monoclinic W7Nb (P2/m) by GFN1-xTB (tight binding) → volume of the conventional unit cell 134.1 Å³, number of formula units Z 1
monoclinic Pb4RaK2 (C2/c) by r²SCAN → unit cell volume 1102 Å³, number of formula units Z 4, volume per atom 39.37 Å³
monoclinic RhRu (P2/m) by PET-OMAD-S (machine-learned potential) → unit cell volume 107.0 Å³, number of formula units Z 4
hexagonal ZnNiCe (P-62m) by r²SCAN → conventional cell volume (9 atoms) 162.1 Å³
ZnOsF6 (P3) by SevenNet-0 (machine-learned potential) → cell volume V (24 atoms) 335.4 Å³
orthorhombic zinc metasilicate (Pnma) by PBE0 → volume of the conventional unit cell (20 atoms) 164.6 Å³
orthorhombic AlB3N4 (Pmm2) by LDA → volume of the unit cell (8 atoms) 77.25 Å³, volume per atom 9.656 Å³
tetragonal Ni4Re3 (I4/mmm) by r²SCAN → conventional cell volume 171.6 Å³, number of formula units Z 2
monoclinic Au4Ba7P (Cm) by r²SCAN → unit cell volume (24 atoms) 966.0 Å³
trigonal WHfN2 (P-3m1) by SevenNet-0 (machine-learned potential) → volume of the conventional unit cell 42.65 Å³, number of atoms in the cell 4, volume per atom 10.66 Å³
MgIn2S2Te2 (C2) by PBEsol → cell volume V 416.7 Å³, number of atoms in the cell 14
cubic Hf3As4 (I-43d) by PBEsol → volume of the unit cell (Z = 4) 517.9 Å³, volume per atom 18.50 Å³
Ni3CuAuAg3Sn4 (P2/m) by BLYP → conventional cell volume 232.7 Å³, number of formula units Z 1
monoclinic rhodium diarsenide (P2_1/c) by PBEsol → volume of the unit cell (Z = 4) 207.0 Å³
tetragonal magnesium monoxide (P4_2/mnm) by SCAN+rVV10 → volume of the unit cell (Z = 4) 97.31 Å³
Ti2AuNiCu2In2 (P-4m2) by HSE06 → unit cell volume (8 atoms) 124.1 Å³
B2 IrLu by PET-OMAD-S (machine-learned potential) → cell volume V (2 atoms) 36.50 Å³
rhombohedral ZnHg4Se5 (R3m) by PET-OMat-S (machine-learned potential) → volume of the conventional unit cell (hexagonal axes) 880.2 Å³, number of formula units Z 3, volume per atom 29.34 Å³
orthorhombic Cd8AuPd2 (Immm) by r²SCAN → cell volume V (22 atoms) 426.4 Å³, volume per atom 19.38 Å³
CsPt2S3 (R-3m) by r²SCAN → unit cell volume (hexagonal axes) 936.0 Å³, number of atoms in the cell 36, volume per atom 26.00 Å³
tetragonal ordered Au3Ta0.5Nb0.5S4 (P-4m2) by BLYP → cell volume (16 atoms) 477.4 Å³, volume per atom 29.83 Å³
Al4InGaP4As2 (Cm) by MACE-MPA-0 (machine-learned potential) → unit cell volume (24 atoms) 539.0 Å³, volume per atom 22.46 Å³
tetragonal CuAsSe2 (I-42d) by AM05 → cell volume (Z = 4) 401.3 Å³
Sc8Si4Te3Se (R-3m) by PBEsol → conventional cell volume (hexagonal axes, 48 atoms) 1036 Å³
tetragonal In4CuAu (P4/mmm) by BLYP → cell volume V (Z = 1) 155.1 Å³
alpha-trimagnesium dibismuthide (P-3m1) by optB86b-vdW → unit cell volume 140.1 Å³, number of formula units Z 1
cubic perovskite BaRuO3 (Pm-3m) by MACE-MPA-0 (machine-learned potential) → unit cell volume (Z = 1) 67.09 Å³, volume per atom 13.42 Å³
NaCl-type zinc monosulfide by HSE06 → unit-cell volume 131.0 Å³, number of formula units Z 4, volume per atom 16.38 Å³
orthorhombic AlTi5 (Cmmm) by r²SCAN → volume of the unit cell (Z = 2) 203.8 Å³
orthorhombic GaCoB (Immm) by r²SCAN → volume of the conventional unit cell (72 atoms) 816.5 Å³, volume per atom 11.34 Å³
Ba5Y8Zn4O21 (I4/m) by r2SCAN+rVV10 → cell volume 1069 Å³, number of atoms in the cell 76
BiIrSe (P213) by HSE06+D3 → unit cell volume 240.6 Å³, number of formula units Z 4